Computed values

HfRhZnAl in F-43m, cubic / DFT-r2SCAN / shortest Hf–Rh distance: 2.72 angstrom / shortest Hf–Zn distance: 2.72 angstrom / shortest Rh–Al distance: 2.72 angstrom
magnesium gallate (MgGa2O4) in Pnma, orthorhombic, carriers: electrons / HSE06 with spin-orbit coupling where it matters / effective mass of electrons: 0.30 m_e
CaHg2O2 in C2/c / DFT-r2SCAN / theoretical electronic band gap: 1.71 eV
EuZn2Ga2 in P4/nmm / HISS / spin polarization ratio near the Fermi energy: 2.70 % / maximum atom-resolved spin moment: 6.953 μ_B
HfZrCu3 in Cmcm, orthorhombic / DFT-r2SCAN / nearest-neighbour Cu–Cu distance: 2.42 angstrom / shortest Hf–Cu distance: 2.72 angstrom / shortest Zr–Cu distance: 2.84 angstrom
Ti3AlC in Pm-3m, cubic, +1.5% uniaxial strain along [110] / SevenNet-l3i5 (machine-learned potential) / total energy per atom referenced to zero strain: 1.737 meV atom⁻¹ / uniaxial normal stress (compression negative): 2.524 GPa
HgCuSe2 in P3m1, trigonal / DFT-HSE06 / theoretical electronic band gap: 0.00 eV
SrCaZnAs2 in Cmc2_1, orthorhombic / r2SCAN and r2SCAN+rVV10 / highest linear electro-optical (Pockels) coefficient: 0.64 pm/V / maximum n³r: 16.9 pm/V / maximum electro-optic figure of merit n³r/ε (ε along the field): 0.99 pm/V
AgPtTeO6 in C2/c, monoclinic / DFT-r2SCAN / average Bader volume of Ag: 15.8 Å^3 / average Bader volume of Pt: 12.4 Å^3 / average Bader volume of Te: 9.0 Å^3 / average Bader volume of O: 12.6 Å^3
Rb2MnV2O7 in P4_2/mnm, tetragonal / r2SCAN+U / electron mass m* in the basal (ab) plane: 14 m_e
Na2US3 in C2/m, monoclinic / DFT-r2SCAN / shear elastic modulus: 25 GPa / modulus of elasticity in tension: 62 GPa
CuSbS3(0001) surface in R-3, rhombohedral, terminated by 3 S, with Cu beneath / r2SCAN+rVV10 / S surface-atom displacement along the outward normal, referenced to the slab center: 0.00 angstrom
V3SnC in Cmcm, orthorhombic / DFT-r2SCAN / elastic stiffness constant C44: 81.7 GPa / elastic stiffness constant C55: 87.9 GPa / elastic stiffness constant C66: 96.8 GPa
Rb3Y3HfS8 in R-3m, rhombohedral / r2SCAN+rVV10 / in-plane (ab) hole effective mass: 0.61 m_e / hole eff. mass (c direction): 11 m_e
Ca2Bi2O5 in P21/c, O vacancy, site 4e at 0.31 0.68 0.94, in the growth that favours it most / r2SCAN with HSE06 band edges (remark: further charges may be stable; By its imaginary polar vibration the perfect crystal would distort at 0 K, and these numbers are for the undistorted form) / formation energy (E_F = E_g/2): 0.40 eV
V3Fe3Sn4 in P1, triclinic / DFT-r2SCAN / ρ: 7.56 g/cm3 / energy above the lowest-energy combination of other phases: 93 meV atom⁻¹ / cohesive energy of the solid: 4.11 eV atom⁻¹ / electronic density of states at the Fermi level N(E_F): 0.54 per eV per atom